First-principles data

r2SCAN+rVV10 predicts that cesium calcium uranium sulfide (Cs3Ca2US6) (C2/m) has an electric field gradient (EFG) V_zz at calcium nuclei of 1.11 ×10²¹ V/m², a quadrupole asymmetry parameter for calcium of 0.21, a modulus of the calcium nuclear quadrupole coupling e²Qq/h of 1.10 MHz and a Ca NQR frequency ν_NQR (highest line) of 0.234 MHz.
BEEF-vdW predicts that BaCu3O4 (Pm-3n) has a theoretical band gap of 0.00 eV.
r2SCAN with hybrid band edges predicts that 4H-SiC with an a-Hf0.8Sr0.2O1.31N0.33 overlayer (remark: a learned potential made the glass) has a valence band lineup (4H-SiC measured from Hf0.8Sr0.2O1.31N0.33) of 1.089 eV.
HSE06 with spin–orbit coupling gives CB electrons in cesium copper sulfide (CsCuS4) (P2_12_12_1) a maximum PF/τ at 300 K of 33 ×10¹⁰ W/(m K² s), a maximum PF/τ at 600 K of 34 ×10¹⁰ W/(m K² s) and a maximum PF/τ at 900 K of 31 ×10¹⁰ W/(m K² s).
HSE06 with spin–orbit coupling predicts that holes in In5As3Se3 (Pmm2) has a S at carrier concentration 1e+18 cm⁻³ and T = 300 K of 527 μV K⁻¹, a S at carrier concentration 1e+19 cm⁻³ and T = 300 K of 331 μV K⁻¹, a S at carrier concentration 1e+20 cm⁻³ and T = 300 K of 146 μV K⁻¹ and a S at carrier concentration 1e+21 cm⁻³ and T = 300 K of 40 μV K⁻¹.
r2SCAN+U gives nickel dichromate (P2_1) a volume of 14.9 A^3/atom.
GGA-PBEsol predicts that Heusler Ni2MnSn has an electronic DOS in a window of about ±0.2 eV centered on the Fermi energy of 0.643 states/eV per atom, a Fermi velocity averaged over the Fermi surface of 4.452 10⁵ m/s, a DOS spin polarization near E_F of -27.70 % and a highest spin magnetic moment among all atomic sites of 3.438 μB.
r²SCAN gives La2FeNi3As4 (P-4m2) a resistivity–mean free path product along the worst axis of 59.1 ×10⁻¹⁶ Ω m².
r²SCAN predicts that Y2Ti2O5Se2 (I4/mmm) has a modulus of elasticity in shear of 53.0 GPa, a Young's modulus of elasticity of 130 GPa, a lateral contraction ratio ν of 0.22, a density of 4.88 g/cm³, a modulus of hydrostatic compression of 57.5 GPa and an A_U of 3.2.
r2SCAN+U predicts that sodium nickel ruthenium fluoride (NaNiRuF6) (C2/m) has a formation energy of -2.21 eV atom⁻¹.
r²SCAN gives Ca4AuGa3 intermetallic (Pmm2) a formation energy of -0.59 eV atom⁻¹.
r2SCAN+rVV10 predicts that InGaHf3N3SeCl (P-3) (wavelength: 633, thickness: 10) has a minimum plasma energy over polarizations of 0.06 eV, an intermediate principal plasma energy normalized to the largest of 1, a spectral width of the transparent region above the lowest plasmon frequency of 0.00 eV, an optical reflectivity at a wavelength of 633 nm of 69 %, a −Re(ε)/Im(ε) at a wavelength of 633 nm of 0.00 and a lightness in CIE L*a*b* colour space of 81.